SbCrO$_{3}$ [R3c, rhombohedral] by LDA → max. atomic spin moment m$_{s}$ 2.193 μ_B